PBEsol gives Co₇Mo₃NbW₂ (space group R3m) a conventional cell volume (hexagonal axes) of 485.9 Å³ and a number of formula units Z of 3.
r2SCAN+U+rVV10 predicts that Br₆MoRu (space group Pmm2) has a conventional cell volume of 448.3 Å³, a number of atoms in the cell of 16 and a volume per atom of 28.02 Å³.
r2SCAN predicts that CoPdZn₂ (space group P4/mmm) has a conventional cell volume (4 atoms) of 52.36 Å³.
r2SCAN+D4 gives BiZrO4 (space group P-1) a conventional cell volume of 313.7 Å³ and a number of formula units Z of 4.